Task: estimate the r2SCAN meta-GGA result for tetragonal NaAcPb₂S₄ [I-4m2].
Answer: cell volume V (Z = 2) 428.5 Å³

Task: estimate the r2SCAN meta-GGA result for trigonal LiSrBeO(BO₃) [P31c].
Answer: cell volume V (Z = 2) 173.3 Å³

Q: What does DFT (PBEsol) give for rhombohedral Li₅Ca₂Zr₃N₇ [R3m]?
A: The unit cell volume (hexagonal axes) is 556.9 Å³ and the number of formula units Z is 3.

Task: estimate the r2SCAN meta-GGA result for Mn3TiS6 [R3].
Answer: unit cell volume (hexagonal axes) 549.9 Å³, number of atoms in the cell 30 and volume per atom 18.33 Å³

Q: What does HSE06 hybrid DFT give for tetragonal TiMoPt₄Ag₂ [P-4m2]?
A: The cell volume is 126.4 Å³ and the number of atoms in the cell is 8.

Q: What does DFT (PBE) give for face-centered cubic Rh?
A: The unit-cell volume (4 atoms) is 56.21 Å³ and the volume per atom is 14.05 Å³.

Q: What does r2SCAN meta-GGA give for tetragonal Ni₇GaSb₂As₂ [I4/mmm]?
A: The cell volume is 363.6 Å³ and the number of formula units Z is 2.

Task: estimate the HSE06 hybrid DFT result for orthorhombic YMoO₃ [Pnma] (remark: not the ground state).
Answer: volume of the unit cell (Z = 4) 244.0 Å³

Task: estimate the PBEsol+D3(BJ) result for cubic GaP.
Answer: unit cell volume 160.0 Å³, number of formula units Z 4 and volume per atom 20.00 Å³

Q: What does r2SCAN+rVV10 give for monoclinic C₁₀H₈N₈Pt [C2/c]?
A: The unit-cell volume is 1139 Å³ and the number of atoms in the cell is 108.

Task: estimate the HSE06 hybrid DFT result for tetragonal Al₅P₄Sb [I-4].
Answer: volume of the conventional unit cell 440.1 Å³ and number of formula units Z 2

Task: estimate the MACE-MPA-0 (machine-learned potential) result for monoclinic Sb₂Se₅ [C2/c].
Answer: unit-cell volume 831.9 Å³, number of formula units Z 4 and volume per atom 29.71 Å³

Task: estimate the r2SCAN meta-GGA result for rhombohedral In₈GaSn₆ [R-3] (remark: doubtful: it relaxed to a cell whose proportions differ from the given one's by over 8%).
Answer: unit-cell volume (hexagonal axes) 1237 Å³ and number of formula units Z 3

Q: What does HSE06 hybrid DFT give for monoclinic Ag₄Sn [C2/m]?
A: The conventional cell volume (Z = 2) is 187.5 Å³.

Q: What does MACE-MPA-0 (machine-learned potential) give for tetragonal CaSnO₂S [P4mm]?
A: The unit cell volume (Z = 1) is 87.13 Å³.

Q: What does r2SCAN meta-GGA give for tetragonal TiNb₂As [I-4]?
A: The cell volume (Z = 8) is 544.6 Å³ and the volume per atom is 17.02 Å³.

Task: estimate the r2SCAN meta-GGA result for tetragonal La₂InGe [P4/mmm].
Answer: volume of the unit cell (4 atoms) 113.3 Å³

Q: What does rev-vdW-DF2 give for tetragonal Ti₂PdPtGe₂ [P-4m2]?
A: The unit cell volume is 106.4 Å³ and the number of formula units Z is 1.

Q: What does r2SCAN meta-GGA give for tetragonal ZrTiSi [P4/nmm]?
A: The conventional cell volume (Z = 2) is 105.7 Å³.

Task: estimate the PET-OMat-S (machine-learned potential) result for hexagonal YNiSi [P6₃/mmc].
Answer: volume of the unit cell 109.1 Å³, number of formula units Z 2 and volume per atom 18.19 Å³

Task: estimate the r2SCAN+rVV10 result for orthorhombic KNaP₃ [Fmmm].
Answer: volume of the conventional unit cell (Z = 8) 959.6 Å³

Task: estimate the MACE-MPA-0 (machine-learned potential) result for trigonal Mg₂CdZn₃O₆ [P3m1].
Answer: unit cell volume (Z = 1) 156.1 Å³

Q: What does DFT (PBEsol) give for trigonal Ba₂TiVS₆ [P-3m1]?
A: The volume of the conventional unit cell is 213.1 Å³ and the number of formula units Z is 1.

Task: estimate the rVV10 result for orthorhombic N [C222₁] (remark: doubtful: two programs disagree under rVV10).
Answer: volume of the unit cell 159.9 Å³ and number of atoms in the cell 8

Task: estimate the r2SCAN+U result for Fe4MoO8 [P63mc].
Answer: cell volume V 289.4 Å³ and number of atoms in the cell 26

Task: estimate the B3LYP result for ScIn7Ga24O48 [Cm].
Answer: unit-cell volume 1946 Å³ and number of atoms in the cell 160

Q: What does DFT (PBE) give for rhombohedral Y₁₂Cr₆In [R-3]?
A: The unit-cell volume (hexagonal axes, Z = 3) is 1498 Å³.

Q: What does RPBE give for cubic BaTiO₃ [Pm-3m]?
A: The cell volume (Z = 1) is 66.70 Å³.

Q: What does PET-OMAD-S (machine-learned potential) give for cubic Sc₂RuIr [Fm-3m]?
A: The unit cell volume is 255.4 Å³ and the number of formula units Z is 4.

Q: What does r2SCAN+rVV10 give for monoclinic C₁₂H₆O₃ [C2/c]?
A: The cell volume V is 802.2 Å³ and the number of formula units Z is 4.

Task: estimate the r2SCAN meta-GGA result for tetragonal NiPdAs [P4/nmm].
Answer: unit cell volume 84.42 Å³, number of atoms in the cell 6 and volume per atom 14.07 Å³

Task: estimate the rev-vdW-DF2 result for hexagonal BeHg₂SiC₂ [P-6m2].
Answer: unit cell volume (Z = 1) 95.92 Å³